First-principles data

1. ZrTa2Ga2 (space group P4/mbm, no. 127): r²SCAN V_zz at the Zr nucleus 0.61 ×10²¹ V/m², Zr quadrupolar asymmetry parameter η_Q 0.00, magnitude of the Zr quadrupole coupling constant 2.58 MHz, highest nuclear quadrupole resonance frequency of zirconium 0.774 MHz, V_zz at the Ta nucleus -8.68 ×10²¹ V/m², Ta quadrupolar asymmetry parameter η_Q 0.04
2. Ca4LaPd5 (space group P4/mmm, no. 123): r²SCAN V_zz at the La nucleus -6.20 ×10²¹ V/m², La quadrupolar asymmetry parameter η_Q 0.00, magnitude of the La quadrupole coupling constant 30.9 MHz, highest nuclear quadrupole resonance frequency of lanthanum 6.62 MHz
3. infinite-layer barium cuprate: r²SCAN V_zz at the Ba nucleus -21.7 ×10²¹ V/m², Ba quadrupolar asymmetry parameter η_Q 0.00, magnitude of the Ba quadrupole coupling constant 124 MHz, highest nuclear quadrupole resonance frequency of barium 62.1 MHz, V_zz at the Cu nucleus -0.43 ×10²¹ V/m², Cu quadrupolar asymmetry parameter η_Q 0.00
4. MnTeCl6 (space group C2/m): r2SCAN+U+rVV10 V_zz at the Mn nucleus -1.04 ×10²¹ V/m², Mn quadrupolar asymmetry parameter η_Q 0.13, magnitude of the Mn quadrupole coupling constant 8.33 MHz, highest nuclear quadrupole resonance frequency of manganese 2.49 MHz, V_zz at the Te nucleus 1.32 ×10²¹ V/m², Te quadrupolar asymmetry parameter η_Q 0.10
5. Ba2RhAuN (space group P4/mmm): r2SCAN+rVV10 V_zz at the N nucleus -3.91 ×10²¹ V/m², N quadrupolar asymmetry parameter η_Q 0.00, magnitude of the N quadrupole coupling constant 1.93 MHz, highest nuclear quadrupole resonance frequency of nitrogen 1.45 MHz
6. Mn3Co (space group P4/mmm): r²SCAN V_zz at the Co nucleus 1.76 ×10²¹ V/m², Co quadrupolar asymmetry parameter η_Q 0.00, magnitude of the Co quadrupole coupling constant 17.9 MHz, highest nuclear quadrupole resonance frequency of cobalt 3.84 MHz
7. Tl3Y2BiS6 (space group C2/m, no. 12): r2SCAN+rVV10 V_zz at the Y nucleus 1.64 ×10²¹ V/m², Y quadrupolar asymmetry parameter η_Q 0.00, V_zz at the Bi nucleus -4.59 ×10²¹ V/m², Bi quadrupolar asymmetry parameter η_Q 0.09, magnitude of the Bi quadrupole coupling constant 46.9 MHz, highest nuclear quadrupole resonance frequency of bismuth 7.81 MHz
8. CsK3Cu2P2 (space group Pm): r2SCAN+rVV10 V_zz at the Cs nucleus -8.94 ×10²¹ V/m², Cs quadrupolar asymmetry parameter η_Q 0.33, magnitude of the Cs quadrupole coupling constant 0.741 MHz, highest nuclear quadrupole resonance frequency of cesium 0.157 MHz, V_zz at the Cu nucleus -10.5 ×10²¹ V/m², Cu quadrupolar asymmetry parameter η_Q 0.01
9. RbAc2CuS4 (space group Cmcm, no. 63): r2SCAN+rVV10 V_zz at the Rb nucleus -1.71 ×10²¹ V/m², Rb quadrupolar asymmetry parameter η_Q 0.50, magnitude of the Rb quadrupole coupling constant 5.53 MHz, highest nuclear quadrupole resonance frequency of rubidium 2.88 MHz, V_zz at the Cu nucleus -0.85 ×10²¹ V/m², Cu quadrupolar asymmetry parameter η_Q 0.47
10. Y2Pd4Ga3Sn (space group P-4m2, no. 115): r²SCAN V_zz at the Y nucleus 4.01 ×10²¹ V/m², Y quadrupolar asymmetry parameter η_Q 0.18, V_zz at the Sn nucleus -9.74 ×10²¹ V/m², Sn quadrupolar asymmetry parameter η_Q 0.00
11. In(TeO3)F (space group P21/c): r2SCAN+rVV10 V_zz at the In nucleus 4.74 ×10²¹ V/m², In quadrupolar asymmetry parameter η_Q 0.82, magnitude of the In quadrupole coupling constant 88.4 MHz, highest nuclear quadrupole resonance frequency of indium 13.9 MHz, V_zz at the Te nucleus -50.1 ×10²¹ V/m², Te quadrupolar asymmetry parameter η_Q 0.20
12. BaPdSi3 (space group I4mm, no. 107): r²SCAN V_zz at the Ba nucleus 3.14 ×10²¹ V/m², Ba quadrupolar asymmetry parameter η_Q 0.00, magnitude of the Ba quadrupole coupling constant 17.9 MHz, highest nuclear quadrupole resonance frequency of barium 8.96 MHz, V_zz at the Pd nucleus -1.11 ×10²¹ V/m², Pd quadrupolar asymmetry parameter η_Q 0.00
13. CaZrSb (space group I4/mmm, no. 139): r2SCAN+rVV10 V_zz at the Ca nucleus -1.42 ×10²¹ V/m², Ca quadrupolar asymmetry parameter η_Q 0.00, magnitude of the Ca quadrupole coupling constant 1.40 MHz, highest nuclear quadrupole resonance frequency of calcium 0.301 MHz, V_zz at the Zr nucleus 3.44 ×10²¹ V/m², Zr quadrupolar asymmetry parameter η_Q 0.75
14. KTlSnSe2 (space group C2/m, no. 12): r2SCAN+rVV10 V_zz at the K nucleus 2.14 ×10²¹ V/m², K quadrupolar asymmetry parameter η_Q 0.48, magnitude of the K quadrupole coupling constant 3.12 MHz, highest nuclear quadrupole resonance frequency of potassium 1.62 MHz, V_zz at the Tl nucleus -14.8 ×10²¹ V/m², Tl quadrupolar asymmetry parameter η_Q 0.87
15. Mn2FeSn (space group Imm2, no. 44): r²SCAN V_zz at the Fe nucleus -2.28 ×10²¹ V/m², Fe quadrupolar asymmetry parameter η_Q 0.65, V_zz at the Sn nucleus 2.53 ×10²¹ V/m², Sn quadrupolar asymmetry parameter η_Q 0.11
16. LiBaGaN2 (space group C2/m, no. 12): r²SCAN V_zz at the Li nucleus 0.103 ×10²¹ V/m², Li quadrupolar asymmetry parameter η_Q 0.57, magnitude of the Li quadrupole coupling constant 0.100 MHz, highest nuclear quadrupole resonance frequency of lithium 0.053 MHz, V_zz at the Ba nucleus -20.4 ×10²¹ V/m², Ba quadrupolar asymmetry parameter η_Q 0.83
17. MnGa4O8 (space group C2/m, no. 12): r2SCAN+U V_zz at the Mn nucleus -7.02 ×10²¹ V/m², Mn quadrupolar asymmetry parameter η_Q 0.26, magnitude of the Mn quadrupole coupling constant 56.0 MHz, highest nuclear quadrupole resonance frequency of manganese 16.6 MHz
18. SrZr2F10 (space group C2/c, no. 15): r²SCAN V_zz at the Sr nucleus -3.44 ×10²¹ V/m², Sr quadrupolar asymmetry parameter η_Q 0.31, magnitude of the Sr quadrupole coupling constant 25.4 MHz, highest nuclear quadrupole resonance frequency of strontium 4.20 MHz, V_zz at the Zr nucleus 4.70 ×10²¹ V/m², Zr quadrupolar asymmetry parameter η_Q 0.34
19. Hf2Ni3IrSi4 (space group P-4m2, no. 115): r²SCAN V_zz at the Hf nucleus 11.0 ×10²¹ V/m², magnitude of the Hf quadrupole coupling constant 893 MHz, highest nuclear quadrupole resonance frequency of hafnium 191 MHz
20. Ba2Cu2AsP (space group P-6m2): r²SCAN V_zz at the Ba nucleus -8.45 ×10²¹ V/m², Ba quadrupolar asymmetry parameter η_Q 0.00, magnitude of the Ba quadrupole coupling constant 48.2 MHz, highest nuclear quadrupole resonance frequency of barium 24.1 MHz, V_zz at the As nucleus -5.88 ×10²¹ V/m², As quadrupolar asymmetry parameter η_Q 0.00
21. U2PH2Se (space group P-3m1, no. 164): r²SCAN V_zz at the Se nucleus 3.13 ×10²¹ V/m², Se quadrupolar asymmetry parameter η_Q 0.00
22. Sc8As3PTe4 (space group R-3m, no. 166): r²SCAN V_zz at the As nucleus -0.33 ×10²¹ V/m², As quadrupolar asymmetry parameter η_Q 0.38, magnitude of the As quadrupole coupling constant 2.51 MHz, highest nuclear quadrupole resonance frequency of arsenic 1.28 MHz, V_zz at the P nucleus 0.14 ×10²¹ V/m², P quadrupolar asymmetry parameter η_Q 0.00
23. YCBr (space group C2/m, no. 12): r2SCAN+rVV10 V_zz at the Y nucleus -6.30 ×10²¹ V/m², Y quadrupolar asymmetry parameter η_Q 0.11, V_zz at the C nucleus -4.68 ×10²¹ V/m², C quadrupolar asymmetry parameter η_Q 0.09, V_zz at the Br nucleus 3.52 ×10²¹ V/m², Br quadrupolar asymmetry parameter η_Q 0.14
24. WFe3 (space group P4/mmm, no. 123): r²SCAN V_zz at the W nucleus 8.88 ×10²¹ V/m², W quadrupolar asymmetry parameter η_Q 0.00